We ran r²SCAN on tetragonal Ag2Mg2La (space group I4/mmm, no. 139) and found that its unit cell volume is 239.0 Å³, its number of formula units Z is 2 and its volume per atom is 23.90 Å³.
When monoclinic CuAg2La4Mg (space group C2/m, no. 12) is calculated with PET-OMAD-S (machine-learned potential), the unit cell volume is 421.6 Å³ and the number of formula units Z is 2.
We ran MACE-MPA-0 (machine-learned potential) on tetragonal Cd2SeTe (space group P-4m2, no. 115) and found that its unit cell volume (4 atoms) is 133.4 Å³.
When trigonal NO2 (nitrogen dioxide) (space group P-3m1, no. 164) is calculated with r2SCAN+rVV10, the unit cell volume (Z = 4) is 152.3 Å³.
We ran r²SCAN on tetragonal AlBe4Np2Si3 (space group P-4m2, no. 115) and found that its unit cell volume (10 atoms) is 146.9 Å³ and its volume per atom is 14.69 Å³.
We ran HSEsol on Heusler SnZrPd2 and found that its unit cell volume (16 atoms) is 277.6 Å³.
When trigonal Ag5Tl2O6 (space group P-31m, no. 162) is calculated with r²SCAN, the unit cell volume (Z = 1) is 194.7 Å³.
We ran PET-OMat-S (machine-learned potential) on rhombohedral Ga2InSe2 (space group R3m, no. 160) and found that its unit cell volume (hexagonal axes) is 361.0 Å³ and its number of atoms in the cell is 15.